First-principles data

Crystal	Space group	Theory	Linear specific heat coefficient γ [mJ/(mol K²)]
PtSnVS₆	Cm	PBEsol+DMFT	54.072